* tetragonal Cu9SbAs2S12 (space group I-42m): r2SCAN lattice vibrational free energy at 50 K 35 meV/atom, lattice vibrational free energy at 100 K 31 meV/atom, lattice vibrational free energy at 200 K 14 meV/atom, lattice vibrational free energy at 298 K -15 meV/atom, lattice vibrational free energy at 600 K -143 meV/atom, lattice vibrational free energy at 1000 K -373 meV/atom
* monoclinic FeKSe2 (space group C2/c): r2SCAN+rVV10 lattice vibrational free energy at 50 K 25 meV/atom, lattice vibrational free energy at 100 K 19 meV/atom, lattice vibrational free energy at 200 K -5 meV/atom, lattice vibrational free energy at 298 K -41 meV/atom, lattice vibrational free energy at 600 K -194 meV/atom, lattice vibrational free energy at 1000 K -457 meV/atom